First-principles data

With r2SCAN, of the electrons alone, at long wavelengths, we obtain for CsCuZrSe3 in Cmcm a linear birefringence of 1.032 and a refractive index (RI) of 2.912.